First-principles data

r²SCAN and HSE06 predicts that PdHfF₆ [Fm3̄m] (remark: has imaginary modes) has a high-frequency dielectric constant ε∞ of 2.16, a n of 1.47, a Δn of 0.000, an electronic zero-frequency reflectivity R(0) of 0.036, an electronic polarizability αe of 9.62 Å³ per formula unit and a largest ωLO among the polar modes of 622 1/cm.

r²SCAN and r²SCAN+rVV10 gives AgBiP2Se6 [R-3] a high-frequency dielectric constant ε∞ of 9.01, an ε0 − ε∞ of 10.1, a n of 3.00, a Δn of 0.703, an electronic zero-frequency reflectivity R(0) of 0.250 and an electronic polarizability αe of 44.6 Å³ per formula unit.

r²SCAN and r²SCAN+rVV10 gives C₄H₆AgN₃ [I4̄2d] a high-frequency dielectric constant ε∞ of 3.05, a n of 1.75, a Δn of 0.050, an electronic zero-frequency reflectivity R(0) of 0.074, an electronic polarizability αe of 13.1 Å³ per formula unit and a largest ωLO among the polar modes of 3128 1/cm.

DFT-HSE06 predicts that calcium triphosphide [C2/m] has a high-frequency dielectric constant ε∞ of 12.6, a n of 3.54, a Δn of 1.095, an electronic zero-frequency reflectivity R(0) of 0.313 and an electronic polarizability αe of 15.4 Å³ per formula unit.

DFT-r2SCAN gives SrAlSiN3 [P21] a high-frequency dielectric constant ε∞ of 4.56, an ε0 − ε∞ of 7.31, a n of 2.14, a Δn of 0.069, an electronic zero-frequency reflectivity R(0) of 0.131 and an electronic polarizability αe of 9.50 Å³ per formula unit.

DFT-HSE06 predicts that wurtzite BeS [P63mc] has a high-frequency dielectric constant ε∞ of 4.90, a n of 2.21, a Δn of 0.024, an electronic zero-frequency reflectivity R(0) of 0.143 and an electronic polarizability αe of 3.90 Å³ per formula unit.

r²SCAN and HSE06 predicts that La₃Ga₅NbO₁₄ [C2] has a high-frequency dielectric constant ε∞ of 3.82, a n of 1.95, a Δn of 0.064, an electronic zero-frequency reflectivity R(0) of 0.104, an electronic polarizability αe of 35.3 Å³ per formula unit and a largest ωLO among the polar modes of 746 1/cm.

DFT-HSE06 predicts that Ti₂O(PO₄)₂ [P1̄] has a high-frequency dielectric constant ε∞ of 2.88, a n of 1.70, a Δn of 0.108, an electronic zero-frequency reflectivity R(0) of 0.067 and an electronic polarizability αe of 18.2 Å³ per formula unit.

DFT-HSE06 predicts that ilmenite CdTiO3 [R-3] has a high-frequency dielectric constant ε∞ of 4.73, a lowest optical phonon frequency at Γ of 112 1/cm and a max. Gamma-point phonon frequency (incl. LO/TO splitting) of 761 1/cm.

DFT-r2SCAN predicts that SrGaSbO5 [C2/c] has a high-frequency dielectric constant ε∞ of 3.50, an ε0 − ε∞ of 7.22, a n of 1.87, a Δn of 0.046, an electronic zero-frequency reflectivity R(0) of 0.092 and an electronic polarizability αe of 11.7 Å³ per formula unit.

DFT-HSE06 gives NaCu(IO3)3 [P-1] a high-frequency dielectric constant ε∞ of 3.58, a n of 1.89, a Δn of 0.107, an electronic zero-frequency reflectivity R(0) of 0.095 and an electronic polarizability αe of 23.0 Å³ per formula unit.

r²SCAN+U and HSE06 predicts that AgMnF₆ [P1̄] has a high-frequency dielectric constant ε∞ of 3.14, an ε0 − ε∞ of 3.22, a n of 1.77, a Δn of 0.209, an electronic zero-frequency reflectivity R(0) of 0.078 and an electronic polarizability αe of 10.1 Å³ per formula unit.

DFT-HSE06 gives SnB₂S₄ [Cccm] a high-frequency dielectric constant ε∞ of 7.32, a n of 2.71, a Δn of 0.186, an electronic zero-frequency reflectivity R(0) of 0.212 and an electronic polarizability αe of 21.2 Å³ per formula unit.

DFT-r2SCAN predicts that Ba₂YBiO₆ [R3̄] has a high-frequency dielectric constant ε∞ of 4.36, a lowest optical phonon frequency at Γ of 19 1/cm, a max. Gamma-point phonon frequency (incl. LO/TO splitting) of 691 1/cm, a frequency of the softest polar mode of 89 1/cm and a static birefringence of 0.739.

r²SCAN and r²SCAN+rVV10 predicts that La₂GeI₂ [R3̄m] has a high-frequency dielectric constant ε∞ of 10.6, an ε0 − ε∞ of 15.1, a n of 3.25, a Δn of 1.300, an electronic zero-frequency reflectivity R(0) of 0.281 and an electronic polarizability αe of 34.1 Å³ per formula unit.

DFT-HSE06 predicts that SrY2Si3O10 [P-1] has a high-frequency dielectric constant ε∞ of 2.94, a n of 1.71, a Δn of 0.022, an electronic zero-frequency reflectivity R(0) of 0.069 and an electronic polarizability αe of 19.3 Å³ per formula unit.

DFT-HSE06 predicts that CuSnVS₄ [Imma] has a high-frequency dielectric constant ε∞ of 8.74, a n of 2.96, a Δn of 0.231, an electronic zero-frequency reflectivity R(0) of 0.244 and an electronic polarizability αe of 22.9 Å³ per formula unit.

r²SCAN and r²SCAN+rVV10 predicts that Sr2ZnBiP [P21/m] has a high-frequency dielectric constant ε∞ of 10.3, an ε0 − ε∞ of 7.07, a n of 3.21, a Δn of 0.917, an electronic zero-frequency reflectivity R(0) of 0.275 and an electronic polarizability αe of 27.6 Å³ per formula unit.

DFT-HSE06 predicts that Mg₂SbO₂(AsO₄) [Cmcm] has a high-frequency dielectric constant ε∞ of 3.21, a n of 1.79, a Δn of 0.126, an electronic zero-frequency reflectivity R(0) of 0.080 and an electronic polarizability αe of 13.1 Å³ per formula unit.

r²SCAN and r²SCAN+rVV10 predicts that erbium chloride [C2/m] has a high-frequency dielectric constant ε∞ of 2.85, an ε0 − ε∞ of 2.53, a n of 1.69, a Δn of 0.082, an electronic zero-frequency reflectivity R(0) of 0.066 and an electronic polarizability αe of 10.6 Å³ per formula unit.

r²SCAN and HSE06 predicts that Ba₂LuRuO₆ [Fm3̄m] has a high-frequency dielectric constant ε∞ of 5.12, an ε0 − ε∞ of 19.9, a n of 2.26, a Δn of 0.000, an electronic zero-frequency reflectivity R(0) of 0.150 and an electronic polarizability αe of 19.6 Å³ per formula unit.

r²SCAN and r²SCAN+rVV10 predicts that low-temperature germanium disulfide [Fdd2] has a high-frequency dielectric constant ε∞ of 4.84, an ε0 − ε∞ of 2.17, a n of 2.20, a Δn of 0.197, an electronic zero-frequency reflectivity R(0) of 0.141 and an electronic polarizability αe of 10.2 Å³ per formula unit. Experiment gives GeS2 (Fdd2) a refractive index of 2.3 (orthorhombic, single crystal, greatest principal value, yellow light).

r²SCAN and r²SCAN+rVV10 gives BaPdS2 [Cmcm] a high-frequency dielectric constant ε∞ of 7.04, an ε0 − ε∞ of 13.3, a n of 2.65, a Δn of 0.683, an electronic zero-frequency reflectivity R(0) of 0.205 and an electronic polarizability αe of 16.1 Å³ per formula unit.

DFT-HSE06 predicts that NaAg(CN)2 [C2/c] has a high-frequency dielectric constant ε∞ of 2.79, a n of 1.67, a Δn of 0.118, an electronic zero-frequency reflectivity R(0) of 0.063 and an electronic polarizability αe of 9.18 Å³ per formula unit.